Calculated properties

DFT (r2SCAN) run on orthorhombic Ti4Fe2As3 (titanium iron arsenide) (Amm2) finished: mass per unit volume = 6.65 g/cm^3, decomposition energy (negative if stable) = 47 meV per atom, cohesive energy = 4.83 eV per atom, electronic density of states at the Fermi level N(E_F) = 0.43 per eV per atom
DFT (r2SCAN) run on hexagonal BaCaGa2Si2 (barium calcium gallium silicide) (P63/mmc) finished: average volume per atom = 24.1 Å³/atom
hybrid DFT (HSE06) run on Mn2GeI6 (P-31m) finished: theoretical band gap = 3.34 eV
r²SCAN+U run on monoclinic UTi2O6 (uranium titanium oxide) (C2/m) finished: zz component of the Ti electric-field-gradient tensor in its principal axis system = -1.14 ×10²¹ V/m², asymmetry parameter of the electric field gradient at Ti = 0.57, magnitude of the Ti quadrupole coupling constant = 6.81 MHz, highest Ti NQR frequency = 1.41 MHz
DFT (r2SCAN) run on monoclinic Nb2Cr4Ge3C3 (C2/c) finished: E_form = -0.21 eV per atom
DFT (r2SCAN) run on CuNiIrS4 (Imma) (remark: metallic, and in good metals electrons carry most of the heat) finished: B/G = 2.36, longitudinal sound velocity = 5.35 km s⁻¹, sound velocity v_T (shear mode) = 2.78 km s⁻¹, mean sound speed = 3.12 km s⁻¹, T_D = 366 K, minimum lattice thermal conductivity = 0.94 W/m-K
DFT (PBEsol) run on TaAl2 (Pmmn) finished: bulk resistivity at room temperature = 14.3 uOhm cm
hybrid DFT (HSE06) run on triclinic CuGeO3 (P-1) finished: max. abs. magnetic moment per Cu atom (within atomic spheres) = 0.78 Bohr magnetons
DFT (r2SCAN) run on sigma-phase Ta11Al4, slab: large finished: E_ad of F using r²SCAN = -2.292 eV
DFT (r2SCAN) run on monoclinic intermetallic HfZrFe (C2/m) finished: zz component of the Hf electric-field-gradient tensor in its principal axis system = 2.83 ×10²¹ V/m², asymmetry parameter of the electric field gradient at Hf = 0.47, magnitude of the Hf quadrupole coupling constant = 230 MHz, highest Hf NQR frequency = 48.2 MHz, zz component of the Zr electric-field-gradient tensor in its principal axis system = 3.89 ×10²¹ V/m², asymmetry parameter of the electric field gradient at Zr = 0.26
DFT (r2SCAN) run on cubic Sc3Zn3O (scandium zinc oxide) (Fd-3m) finished: E_form = -1.24 eV per atom
DFT (r2SCAN) run on Mg6Pt5Ag (P2/m), (001) surface, 13.7 Å film finished: density of states within about 0.2 eV of the Fermi energy = 0.271 states/eV per atom
DFT (r2SCAN) run on monoclinic BaV2O4(SeO3)2·H2O (P21/c) finished: energy above hull (E_hull) = 0.0 meV per atom, cohesive energy = 4.76 eV per atom, mass per unit volume = 3.82 g/cm^3
MS1 run on rhombohedral LaAlO3, +1.6% uniaxial strain along [0001], other dimensions held finished: energy relative to the unstrained structure = 3.141 meV per atom, axial stress under uniaxial loading (tensile positive) = 6.132 GPa
r²SCAN+rVV10 run on LiClO2 (P42/ncm) finished: Cl 3p PDOS per atom integrated over occupied states = 3.6, centre of gravity of the occupied Cl 3p states with respect to the top of the valence band = -5.80 eV, O 2p PDOS per atom integrated over occupied states = 4.7, centre of gravity of the occupied O 2p states with respect to the top of the valence band = -3.83 eV
r²SCAN+U run on CaCu2F6 (I4/mmm) finished: zz component of the Ca electric-field-gradient tensor in its principal axis system = 1.46 ×10²¹ V/m², asymmetry parameter of the electric field gradient at Ca = 0.01, magnitude of the Ca quadrupole coupling constant = 1.44 MHz, highest Ca NQR frequency = 0.308 MHz, zz component of the Cu electric-field-gradient tensor in its principal axis system = 21.2 ×10²¹ V/m², asymmetry parameter of the electric field gradient at Cu = 0.01